Simulation summary

Crystal; Symmetry; Functional; Result
Li2CrVP4O14; P1, triclinic; HSE06; theoretical smallest direct band-gap energy E_g,dir 3.44 eV
AgCaCl3; C2/m, monoclinic; HSE06; "theoretical smallest direct band-gap energy E_g,dir 4.70 eV; theoretical E_g^SOC 4.64 eV"
MoZr2CeO8; Cmmm, orthorhombic; r2SCAN+U; theoretical smallest direct band-gap energy E_g,dir 1.22 eV
SnAcRbS4; P21/m, monoclinic; HSE06; "theoretical smallest direct band-gap energy E_g,dir 3.34 eV; theoretical E_g^SOC 3.27 eV; theoretical minimum vertical band gap in the presence of SOC 3.33 eV"
MgBr2·H2O; Pnma, orthorhombic; HSE06; "theoretical smallest direct band-gap energy E_g,dir 5.77 eV; theoretical E_g^SOC 5.62 eV; theoretical minimum vertical band gap in the presence of SOC 5.62 eV"
BaBi2Ga2O7; C2; HSE06; "theoretical smallest direct band-gap energy E_g,dir 4.24 eV; theoretical E_g^SOC 4.04 eV; theoretical minimum vertical band gap in the presence of SOC 4.12 eV"
MnCdO3; R-3, rhombohedral; HSE06; theoretical smallest direct band-gap energy E_g,dir 3.15 eV
KCON5; P21/c, monoclinic; r2SCAN; theoretical smallest direct band-gap energy E_g,dir 1.72 eV
HfNiTl2O6; R3, rhombohedral; r2SCAN+U; "theoretical smallest direct band-gap energy E_g,dir 1.18 eV; theoretical E_g^SOC 1.01 eV"
CuSnO5As; C2/c, monoclinic; HSE06; "theoretical smallest direct band-gap energy E_g,dir 0.96 eV; theoretical E_g^SOC 0.70 eV; theoretical minimum vertical band gap in the presence of SOC 0.92 eV"
K2SnS6H6; R-3, rhombohedral; HSE06; "theoretical smallest direct band-gap energy E_g,dir 3.21 eV; theoretical E_g^SOC 3.13 eV; theoretical minimum vertical band gap in the presence of SOC 3.20 eV"
CaZrIrO6; P-31c; HSE06; theoretical smallest direct band-gap energy E_g,dir 2.08 eV